Simulation summary

BiTm$_2$Na$_3$S$_6$ (#12) was studied in r²SCAN, where its E$_f$ equals -1.73 eV/atom.

SrCF (#12) was studied in r²SCAN, where its E$_f$ equals -2.22 eV/atom.

Ga$_4$InP$_3$Sb$_2$ (#160) was studied in OFR2, where its E$_f$ equals -0.26 eV/atom.

CuAuZr$_2$ (#65) was studied in LDA (remark: doubtful: it includes the strain energy of another functional's geometry), where its E$_f$ equals -0.29 eV/atom.

Within r²SCAN, AgAu4In (C2/m) is found to have an E$_f$ of -0.12 eV/atom.

Within r²SCAN, Ni$_2$Ho$_5$Sb (#140) is found to have an E$_f$ of -0.60 eV/atom.

ZnLiP$_3$O$_9$ (#19) was studied in r²SCAN, where its E$_f$ equals -2.31 eV/atom.

Ti$_2$Hf$_3$Se$_7$Te$_3$ (#156) was studied in rev-vdW-DF2, where its E$_f$ equals -1.10 eV/atom.